Calculated properties

1. Ba$_{2}$ZnGa$_{3}$Al$_{4}$ (P-4m2), neutral Al-site vacancy (V$_\text{Al}$) (site 2 of 3), 30-atom cell: HSE06 hybrid DFT DOS within ~0.4 eV of E$_{F}$ 0.263 states/eV per atom
2. P63/mmc PtSb(10-10) on P63/mmc MoSe2(0001): r2SCAN+rVV10 shortest interatomic distance across the interface 3.37 Å, dipole potential step across the interface 0.01 eV
3. Rh$_{2}$CrGe (P4/mmm): r2SCAN meta-GGA volume per atom 13.8 Å³ per atom
4. KHgSbS$_{3}$ (C2/c): r2SCAN+rVV10 effective electron mass at 16° to the ab-plane normal 0.28 m_e, effective mass of electrons at an angle of 16° to the crystallographic a axis 0.86 m_e, electron effective mass along the b axis 3.0 m_e